Computed values

Crystal & Symmetry & System & Functional & Remark & Result \\
\hline
MgCd3S4 & Cmcm & - & r2SCAN+rVV10 & - & total magnetic moment per atom 0.0 μB/atom \\
Rb2KAgCl4 & Cmcm & - & r2SCAN+rVV10 & - & energy above the convex hull 61 meV atom⁻¹; atomisation energy per atom 3.20 eV per atom; ρ 3.03 g/cc \\
Ba$_4$Bi$_2$O & I4mm, No. 107 & native Bi interstitial & r2SCAN+rVV10 with HSE06 band edges & further charges may be stable & (+3/+1) defect level below the bottom of the conduction band 0.93 eV; (0/-1) defect level above the top of the valence band 0.42 eV; (0/-1) defect level below the bottom of the conduction band 0.65 eV \\
Ga$_7$N$_3$P$_4$ & Cm, No. 8 & - & r²SCAN & - & length of lattice vector a 6.197 Å; lattice parameter b 10.73 Å; lattice constant c 20.65 Å \\